r2SCAN+U run on layered perovskite dipotassium manganese tetrafluoride, (001) slab, outermost layer F, subsurface K finished: site-projected magnetic moment of the outermost Mn atoms = 4.21 μ_B
r2SCAN run on Cu2PdGa (space group P4/mmm) (remark: metallic, and in good metals electrons carry most of the heat) finished: Pugh's ratio B/G = 3.65, longitudinal elastic wave velocity (v_l) = 4.76 km s⁻¹, S-wave velocity V_S = 2.13 km s⁻¹, average sound speed v_avg = 2.40 km s⁻¹, Debye temperature θ_D = 304 K, minimal lattice thermal conductivity (k_min) = 0.91 W m⁻¹ K⁻¹
r2SCAN+rVV10 run on Ca5MgCl12 (space group C2/m) finished: Cl 3p electron count per atom (filled states) = 5.7, mean energy of the filled chlorine 3p states measured from the valence band edge = -1.34 eV
r2SCAN run on Sr3Au2Sn (space group P4/mmm) finished: interband part of Im ε(ω) at a photon energy of 3 eV = 6.8, interband part of Im ε(ω) at a photon energy of 5 eV = 4.2
r2SCAN+rVV10 run on PdGaS3 (space group P2/m) finished: volumetric mass density = 4.36 g/cm3, E_compound − E_competing phases = 46 meV atom⁻¹, cohesive energy of the solid = 3.90 eV atom⁻¹
r2SCAN run on Li2P3 (space group C2/m) finished: P 3p electron count per atom (filled states) = 3.8, mean energy of the filled phosphorus 3p states measured from the valence band edge = -3.42 eV
r2SCAN+rVV10 with HSE06 band edges run on SiSeS (space group Cmmm), F(S) finished: (+/0) thermodynamic transition level above the valence band edge = 1.13 eV, (+/0) thermodynamic transition level below the conduction band edge = 1.91 eV, (0/−) thermodynamic transition level above the valence band edge = 1.52 eV, (0/−) thermodynamic transition level below the conduction band edge = 1.52 eV
r2SCAN run on Ti3Rh3Ga2 (space group R3m) finished: bulk modulus B_0 = 184 GPa
MACE-MPA-0 (machine-learned potential) run on BaRh (space group P63/mmc) finished: cell volume per atom = 31.5 Å^3/atom
HISS run on Rh2Ga5 (space group C2/c) finished: D(E) averaged from about 0.4 eV below to about 0.4 eV above E_F = 0.170 states/eV per atom
rigid-ion Morse (force field) run on gadolinium scandium oxide (GdScO3) (space group P21/m) finished: bulk modulus B_0 = 84 GPa
r2SCAN run on YNi8In3 (space group R3m) finished: worst-axis resistivity scaling figure of merit ρ_0 × λ = 16.6 ×10⁻¹⁶ Ω m²
r2SCAN+rVV10 run on strontium mononitride (SrN) (space group C2/m) finished: theoretical band-gap energy = 0.00 eV
HSE06 run on zinc-blende FeN (space group F-43m) finished: D(E) averaged from about 0.4 eV below to about 0.4 eV above E_F = 0.311 states/eV per atom
r2SCAN+rVV10 and r2SCAN run on SrCaMgP2 (space group Cmc21) finished: position of the strongest infrared absorption band = 234 1/cm, band strength A of the most intense IR absorption = 551 km/mol, sum of IR intensities = 2641 km/mol, highest polar LO phonon frequency = 394 1/cm
r2SCAN run on LaYAl2 (space group Imm2) finished: interband part of Im ε(ω) at a photon energy of 0.5 eV = 36, interband part of Im ε(ω) at a photon energy of 0.75 eV = 41, interband part of Im ε(ω) at a photon energy of 1 eV = 36, interband part of Im ε(ω) at a photon energy of 1.25 eV = 33, interband part of Im ε(ω) at a photon energy of 1.5 eV = 28, interband part of Im ε(ω) at a photon energy of 2 eV = 24